Ti3In5 (Pmmm) by HSE06 => formation energy from the elements -0.1 eV/atom
HfPd7 (Fm-3m) by r2SCAN => modulus of rigidity (G) 60.7 GPa, modulus of elasticity 164 GPa, transverse contraction ratio 0.35, calculated density 12.5 g/cc, bulk modulus of elasticity 187 GPa, universal elastic anisotropy index 1.9
FeNbF6 (Fm-3m), -0.5% biaxial strain in the (001) plane by PET-OMat-S (machine-learned potential) => lowest zone-centre optic mode frequency (negative when imaginary) 27.06 cm^-1
Zn2SnO4 (P4122), no spin by r2SCAN => formation energy from the elements -1.7 eV/atom
La3AgSiSe7 (P63) by r2SCAN => static ε_r 16
Ba2P7Cl (P2_1/m) by HSE06 => computed minimum direct band gap 2.51 eV, computed band gap with SOC 2.06 eV
Cs2CuBr7 (I4/mmm) by r2SCAN+rVV10 => electron density-of-states effective mass 1.3 m_0, CB effective density of states at 300 K 3.6e+19 per cm³, ΔE to next CB 1.43 eV, effective mass of holes 1.6 m_0, m_dh* 7.8 m_0, effective valence band density of states (300 K) 5.5e+20 per cm³
Rb4P3 (Cmcm) by r2SCAN+rVV10 => valence-band separation E_v1 − E_v2 within the VBM spin channel 0.04 eV